Crystal	Symmetry	System	Functional	Result
GaPd4Si3	R3	-	r²SCAN+rVV10	volume 14 Å³ per atom
BiCd2Cs2Sb	Pmm2	-	r²SCAN+rVV10	E_form -0.5 eV per atom
CFeMn2Zn	P4/mmm	-	r²SCAN	maximum magnetic moment on an individual atom 2.96 μ_B; net magnetization 0.00 T; absolute DOS spin polarization at E_F 0.0 %; ferromagnetic stabilization energy relative to the lowest competing magnetic order -17.1 meV per magnetic atom
CoO3Si	R-3	double counting: following, kelvin: 600	PBEsol+DMFT at 600 K	percentage of magnetic-ion-derived states at the poorer edge of the DMFT gap E_g, reported as 0 if E_g is zero or set by a wide band 91 %; site-averaged persistent magnetic moment μ_Co in DMFT 2.9 μ_B